First-principles data

Task: estimate the r²SCAN result for orthorhombic Ba3Al2N4 (space group Pnna, #52).
Answer: elastic constant (C44) 26.0 GPa, elastic constant (C55) 29.9 GPa and elastic constant (C66) 24.7 GPa

Q: What does r²SCAN+rVV10 give for ZrGeTe4 (space group Cmc21) (remark: no self-trapped carrier was found)?
A: The hole self-trapping energy is 0.00 eV.